{"formula": "BaCu", "sg": "P63/mmc, no. 194", "xc": "MACE-MPA-0 (machine-learned potential)", "unit-cell volume [Å³]": 296.2, "number of formula units Z": 4, "volume per atom [Å³]": 37.03}
{"formula": "VAsP", "sg": "C2/m, no. 12", "xc": "DFT (LDA)", "unit-cell volume [Å³]": 171.8, "number of formula units Z": 4}